## Ba₂CuSn₃ (Fmmm, No. 69)
r2SCAN+rVV10 results
shear modulus: 30 GPa
Young's modulus: 73 GPa

## In₂SnSe₄ (C2/m, No. 12)
r2SCAN+rVV10 results
shear modulus: 21.1 GPa
Young's modulus: 55.1 GPa
Poisson ratio: 0.30
density: 5.85 g/cm³
hydrostatic bulk modulus: 46.3 GPa
universal anisotropy index: 0.95

## LaScPt₂Ga₂ (P3̄m1, No. 164)
r²SCAN results
shear modulus: 32.1 GPa
Young's modulus: 87.8 GPa
Poisson ratio: 0.37
density: 9.90 g/cm³
hydrostatic bulk modulus: 106 GPa
universal anisotropy index: 1.5

## Mg₄RhPtSi₂ (P6̄m2, No. 187)
r²SCAN results
shear modulus: 69.8 GPa
Young's modulus: 171 GPa
Poisson ratio: 0.23
density: 5.59 g/cm³
hydrostatic bulk modulus: 98.2 GPa
universal anisotropy index: 0.28

## CsC4O3N2H4I (P-1)
r²SCAN results
shear modulus: 5.8 GPa
Young's modulus: 15.1 GPa
Poisson ratio: 0.29
density: 2.71 g/cm³
hydrostatic bulk modulus: 11.0 GPa
universal anisotropy index: 1.8

## Pt5Ga2Al (Pbam)
r²SCAN results
shear modulus: 56.8 GPa
Young's modulus: 156 GPa

## Li₆TeO₆ (R3̄, No. 148)
r²SCAN results
shear modulus: 44.7 GPa
Young's modulus: 105 GPa
Poisson ratio: 0.17
density: 3.52 g/cm³
hydrostatic bulk modulus: 52.0 GPa
universal anisotropy index: 2.5

## Rh2FeSb (I4/mmm)
r²SCAN results
shear modulus: 72 GPa
Young's modulus: 193 GPa